First-principles data

compound	symmetry	functional	result
NaZnInCl4	P21/m	r²SCAN+rVV10 shifted to the HSE06 gap	n(0) 1.86; electronic dielectric constant 3.47; refractive index at 589 nm 1.92; long-wavelength birefringence 0.072; birefringence (λ = 589 nm) 0.081; V-number 22
InNb₃O₉	P2₁	DFT (PBEsol)	maximum longitudinal piezoelectric stress coefficient 5.21 C/m²; piezoelectric d coefficient for hydrostatic loading 26.02 pC/N; maximum thickness-extensional electromechanical coupling k_t² 19.3 %; max. thickness-shear k² 9.6 %; highest e31,f of a substrate-clamped film 1.42 C/m²; (e31,f²/ε)_max 4.1 GPa
RhIrZnSi	F-43m	r2SCAN meta-GGA	bulk elastic modulus 251 GPa
ZrRuIrAl	F4̄3m	DFT (PBEsol)	lowest q = 0 optical phonon frequency ν_opt (minus sign if imaginary) 189.2 1/cm